First-principles data

r2SCAN+D4 predicts that C12H4I4O2S4 (space group P-1, #2) has a cell volume V (26 atoms) of 442.3 Å³.

r2SCAN gives CaGa2Pd3 (space group P6/mmm, #191) a cell volume V (Z = 1) of 106.7 Å³.

r2SCAN gives NbVW (space group Imma, #74) a cell volume (12 atoms) of 195.0 Å³.

PBE+U predicts that Co2FeLi3O6 (space group C2/m, #12) has a conventional cell volume (24 atoms) of 205.9 Å³ and a volume per atom of 8.580 Å³.

r2SCAN predicts that Cu2HgSiSe3S (space group Cm) has a unit cell volume of 346.4 Å³ and a number of formula units Z of 2.

HSEsol gives AgSe2Y (space group I41/amd, #141) a cell volume V of 377.3 Å³, a number of atoms in the cell of 16 and a volume per atom of 23.58 Å³.

MACE-MPA-0 (machine-learned potential) gives cubic SrTiO3 (space group Pm-3m) a volume of the unit cell (5 atoms) of 61.32 Å³ and a volume per atom of 12.26 Å³.

r2SCAN+rVV10 gives aluminium arsenide (space group P63, #173) a unit-cell volume (Z = 26) of 1203 Å³ and a volume per atom of 23.13 Å³.

r2SCAN gives B6C6Li3Mg (space group P312, #149) a cell volume V (16 atoms) of 138.2 Å³ and a volume per atom of 8.640 Å³.

r2SCAN+rVV10 predicts that Al2BiSb (space group I-42d, #122) has a unit cell volume of 487.4 Å³ and a number of formula units Z of 4.

r2SCAN gives Ir5RhV2 (space group Amm2, #38) a cell volume (Z = 2) of 219.5 Å³ and a volume per atom of 13.72 Å³.

WC gives BaGeSiSrZn2 (space group P3m1, #156) a unit cell volume of 148.2 Å³ and a number of atoms in the cell of 6.

r2SCAN+SOC gives CuAl6 (space group C2/m) a unit cell volume (Z = 2) of 213.1 Å³ and a volume per atom of 15.22 Å³.

PBEsol+D3(BJ) predicts that ε-indium(II) selenide has a cell volume V of 226.0 Å³, a number of formula units Z of 4 and a volume per atom of 28.25 Å³.

PET-OMat-S+D3(BJ) (machine-learned potential) gives GaIn2N6Sc3 (space group C2, #5) a cell volume V (Z = 2) of 275.4 Å³.

r2SCAN gives Ga3Nb2Zr3 (space group P63/mcm, #193) a unit cell volume of 302.1 Å³ and a number of formula units Z of 2.

r2SCAN+rVV10 predicts that mercury difluoride (space group Fm-3m, #225) has a cell volume V of 170.1 Å³ and a number of atoms in the cell of 12.

PET-OMAD-S+D3(BJ) (machine-learned potential) gives O1-nickel(IV) oxide (space group P-3m1, #164) a cell volume V of 29.27 Å³, a number of atoms in the cell of 3 and a volume per atom of 9.757 Å³.

HSE06 gives Co7Ge (space group Fm-3m, #225) a unit cell volume of 375.1 Å³ and a number of atoms in the cell of 32.

PBEsol gives HgMg5S3Se3 (space group P3m1, #156) a unit-cell volume (Z = 1) of 297.2 Å³.

r2SCAN predicts that lacunar spinel GaS8V4 (space group F-43m, #216) has a unit-cell volume (Z = 4) of 913.6 Å³.

PBE predicts that B6Ni21V2 (space group Fm-3m, #225) has a conventional cell volume (Z = 4) of 1133 Å³ and a volume per atom of 9.770 Å³.

SevenNet-0 (machine-learned potential) gives europium dicarbide (space group I4/mmm, #139) a unit cell volume (Z = 2) of 102.3 Å³.

r2SCAN gives HfTi2MoSi8 (space group Pm) a conventional cell volume of 175.8 Å³, a number of atoms in the cell of 12 and a volume per atom of 14.65 Å³.

PBEsol gives AlInO3 (space group R32, #155) a cell volume (hexagonal axes, Z = 6) of 317.2 Å³.

r2SCAN predicts that scheelite ytterbium orthoarsenate has a cell volume V (Z = 4) of 270.7 Å³.

r2SCAN predicts that potassium tetrasilicate (space group P-1, #2) has a volume of the conventional unit cell (Z = 2) of 510.6 Å³.

r2SCAN gives BaCo2In8Rh4Sr (space group P2/m, #10) a unit cell volume (16 atoms) of 345.3 Å³ and a volume per atom of 21.58 Å³.

PBEsol gives silicon(IV) selenide (space group P42/mnm, #136) a volume of the conventional unit cell of 125.9 Å³, a number of formula units Z of 2 and a volume per atom of 20.99 Å³.

PBE gives Pb2SSe (space group P3m1) a volume of the conventional unit cell of 141.8 Å³ and a number of atoms in the cell of 4.

PBEsol gives BiIn4Sb3 (space group Pmm2, #25) a unit-cell volume (Z = 1) of 283.6 Å³.

r2SCAN+U gives AuCrCuO5 (space group Cmme, #67) a volume of the conventional unit cell of 459.8 Å³, a number of atoms in the cell of 32 and a volume per atom of 14.37 Å³.